## InAl4BN6 in #8
r²SCAN results
remark: doubtful
hole mass (harmonic mean over directions): 0.752 m_e

## Co4Ni2Pd3 in Immm
MACE-MPA-0 (machine-learned potential) results
lowest optical phonon at the zone centre (negative if imaginary): 113.0 cm⁻¹

## V2Se9 in #15, neutral vanadium vacancy, V-rich limit
r²SCAN+rVV10 results
unrelaxed formation energy: 5.14 eV
change of net moment: 1 μB

## Ca2PdGa7 in #115
r²SCAN results
unscreened plasma energy of free electrons: 5.02 eV
least unscreened plasma energy over polarisations: 3.32 eV
lowest plasmon: 13.41 eV
plasmonic quality −ε1/ε2 at 633 nm: 0.02
sunlight absorbed by an opaque piece: 38 %
daylight through a 10 nm film: 16 %

## ZrPoS in P3m1
r²SCAN+rVV10 results
electrons per atom (filled shells, Zr 4d): 2.8
electrons per atom (filled shells, Po 6p): 4.2
band centre from the Fermi level (filled shells, Po 6p): -2.74 eV
electrons per atom (filled shells, S 3p): 4.6
band centre from the Fermi level (filled shells, S 3p): -4.32 eV

## Ti2Tl2N in P63/mmc
r²SCAN results
density: 10.02 g/cm³
cohesive energy: 4.44 eV/atom
states at Fermi level: 0.436 per eV per atom

## Sc4NCl5 in #12
r²SCAN results
electrons per atom (filled shells, Sc 3d): 1.8
band centre from the Fermi level (filled shells, Sc 3d): -3.04 eV
electrons per atom (filled shells, N 2p): 4.2
band centre from the Fermi level (filled shells, N 2p): -4.89 eV
electrons per atom (filled shells, Cl 3p): 5.4
band centre from the Fermi level (filled shells, Cl 3p): -6.36 eV

## Ca2RhPdSn4 in #38
r²SCAN results
states at Fermi level with spin-orbit coupling: 0.38 per eV per atom